We ran r2SCAN on orthorhombic Pd3Cu5 (space group Cmmm) and found that its palladium 4d occupation number per atom is 9.5, its centroid of the occupied Pd 4d PDOS (EF = 0) is -2.73 eV, its copper 3d occupation number per atom is 9.8 and its centroid of the occupied Cu 3d PDOS (EF = 0) is -2.33 eV.

We ran r2SCAN+U on orthorhombic KTiF4 (space group Pnma) and found that its potassium 3p occupation number per atom is 6.0, its centroid of the occupied K 3p PDOS (E_VBM = 0) is -13.25 eV, its titanium 3d occupation number per atom is 1.9, its centroid of the occupied Ti 3d PDOS (E_VBM = 0) is -3.51 eV, its fluorine 2p occupation number per atom is 5.6 and its centroid of the occupied F 2p PDOS (E_VBM = 0) is -5.55 eV.